First-principles data

TmFe12B6 (space group R-3m) | PBE | unit cell volume (hexagonal axes): 580.8 Å³ | number of formula units Z: 3
Sr2In2Ta3O10 (space group I4/mmm) | r²SCAN+rVV10 | unit cell volume (Z = 2): 530.7 Å³
AlCuRh<sub>2</sub> (space group P4/mmm, tetragonal) | SevenNet-l3i5 (machine-learned potential) | conventional cell volume (Z = 1): 53.43 Å³
D03 YMg<sub>3</sub> | vdW-DF-cx | unit cell volume (16 atoms): 386.7 Å³
Cs2AgBiCl6 (space group P4/mmm) | PBEsol | cell volume: 314.1 Å³ | number of atoms in the cell: 10
VMg<sub>3</sub>O<sub>4</sub> (space group Cmmm, orthorhombic) | r²SCAN+U | unit-cell volume (Z = 2): 152.2 Å³
BeYRbS<sub>3</sub> (space group Cmcm, orthorhombic) | r²SCAN+rVV10 | cell volume V (Z = 4): 580.8 Å³
Al<sub>4</sub>ZnMgO<sub>8</sub> (space group Amm2, orthorhombic) | MACE-MPA-0+D3(BJ) (machine-learned potential) | unit cell volume: 244.0 Å³ | number of formula units Z: 2
PdPtCoCu (space group Pmmm, orthorhombic) | PET-OMat-S (machine-learned potential) | conventional cell volume (Z = 1): 54.48 Å³ | volume per atom: 13.62 Å³
BiN<sub>3</sub>S<sub>4</sub>Cl<sub>4</sub> (space group P-1, triclinic) | r²SCAN+rVV10 | unit cell volume (Z = 2): 569.8 Å³
Sn<sub>2</sub>Al<sub>2</sub>AgLiSe<sub>8</sub> (space group Imm2, orthorhombic) | r2SCAN | unit cell volume: 662.2 Å³ | number of formula units Z: 2 | volume per atom: 23.65 Å³
MoW<sub>2</sub>Nb<sub>2</sub> (space group I4/mmm, tetragonal) | PBE | cell volume: 168.1 Å³ | number of formula units Z: 2 | volume per atom: 16.81 Å³
Pt<sub>4</sub>Fe<sub>3</sub>Mn (space group I4/mmm, tetragonal) | PET-OMat-S (machine-learned potential) (remark: not the ground state) | conventional cell volume: 227.3 Å³ | number of formula units Z: 2
VAgCs<sub>2</sub>S<sub>4</sub> (space group Fddd, orthorhombic) | r²SCAN-L | cell volume V (Z = 8): 2006 Å³
Al<sub>3</sub>As<sub>3</sub>Si<sub>3</sub>SeS<sub>2</sub> (space group P31m, trigonal) | r²SCAN+rVV10 | unit cell volume: 276.9 Å³ | number of formula units Z: 1 | volume per atom: 23.08 Å³
Zn<sub>7</sub>CaO<sub>8</sub> (space group P3m1, trigonal) | r2SCAN | cell volume V: 198.2 Å³ | number of atoms in the cell: 16 | volume per atom: 12.39 Å³
C<sub>11</sub>H<sub>15</sub>N<sub>3</sub>O<sub>7</sub> (space group P-1, triclinic) | r²SCAN+rVV10 | unit-cell volume (Z = 2): 648.0 Å³
CuLa<sub>2</sub> (space group R-3m, rhombohedral) | r2SCAN | unit-cell volume (hexagonal axes, Z = 3): 263.3 Å³ | volume per atom: 29.25 Å³
Ti<sub>2</sub>SiC MAX phase | r2SCAN | unit-cell volume (8 atoms): 102.9 Å³ | volume per atom: 12.86 Å³
Al<sub>2</sub>B<sub>4</sub>SbPAs<sub>4</sub> (space group Cm, monoclinic) | PBEsol | volume of the unit cell (24 atoms): 399.8 Å³
ZnMg<sub>3</sub>O<sub>4</sub> (space group Pm-3m, cubic) | r2SCAN | volume of the conventional unit cell: 75.09 Å³ | number of formula units Z: 1 | volume per atom: 9.387 Å³
SrWO4 (space group P2/c) | LDA | unit cell volume: 159.9 Å³ | number of formula units Z: 2 | volume per atom: 13.32 Å³
Au<sub>2</sub>Pd<sub>3</sub>Sr (space group P6/mmm, hexagonal) | r2SCAN | volume of the unit cell: 118.0 Å³ | number of atoms in the cell: 6
HgZnCdMgTe<sub>4</sub> (space group Pmm2, orthorhombic) | r2SCAN | conventional cell volume: 265.5 Å³ | number of formula units Z: 1